| compound | symmetry | functional | remark | result |
|---|---|---|---|---|
| CsCl-type SnTe | - | r²SCAN+rVV10 | has imaginary modes | most imaginary phonon frequency -64 cm-1; highest phonon frequency 106 cm-1 |
| Tl9GdTe6 | I4/m | r²SCAN+rVV10 | has imaginary modes | most imaginary phonon frequency -10 cm-1; highest phonon frequency 124 cm-1; highest longitudinal phonon frequency at gamma 123 cm-1 |
| orthorhombic HfTi₂N₄ | Cmcm, #63 | DFT-r2SCAN | has imaginary modes | most imaginary phonon frequency -30 cm-1 |
| triclinic Ca₂ZrMoO₆ | P1̄, #2 | r²SCAN+U | has imaginary modes | most imaginary phonon frequency -116 cm-1; highest phonon frequency 801 cm-1 |
| cubic Ag₃BiO₄ | P4̄3n, #218 | DFT-r2SCAN | has imaginary modes | most imaginary phonon frequency -117 cm-1 |
| monoclinic Sb₂P₄O₁₃ | C2/c, #15 | r²SCAN+rVV10 | has imaginary modes | most imaginary phonon frequency -39 cm-1; highest phonon frequency 1302 cm-1; highest longitudinal phonon frequency at gamma 1298 cm-1 |
| cubic Ir₇Si | Fm3̄m, #225 | DFT-r2SCAN | has imaginary modes | most imaginary phonon frequency -61 cm-1; highest phonon frequency 236 cm-1 |
| rhombohedral As₂TeSe₂ | R3̄m, #166 | r²SCAN+rVV10 | has imaginary modes | most imaginary phonon frequency -87 cm-1; highest phonon frequency 232 cm-1 |